Simulation summary

| compound | space group | method | result |
|---|---|---|---|
| CsSn7Se8S6 | R-3 | r²SCAN+rVV10 | elongation of the equilibrium crystal shape 1; particle flatness (Wulff model) 3.25; percentage of total facet area from the dominant form in the equilibrium morphology 57 %; average surface energy γ$_{avg}$ of the Wulff particle 0.21 J/m2 |
| Cu2 Ga3 Zr2 | Cmcm, no. 63 | r2SCAN | elongation of the equilibrium crystal shape 1.06; particle flatness (Wulff model) 1.05; percentage of total facet area from the dominant form in the equilibrium morphology 31 %; average surface energy γ$_{avg}$ of the Wulff particle 1.701 J/m2; formation energy of a 5 nm nanoparticle -0.291 eV/atom; equilibrium crystal shape (ECS) sphericity Ψ 0.96 |
| Eu1 O4 Pd3 | Pm$\bar{3}$n, no. 223 | r2SCAN | elongation of the equilibrium crystal shape 1; particle flatness (Wulff model) 1; average surface energy γ$_{avg}$ of the Wulff particle 1.289 J/m2; formation energy of a 5 nm nanoparticle -1.270 eV/atom; equilibrium crystal shape (ECS) sphericity Ψ 0.95 |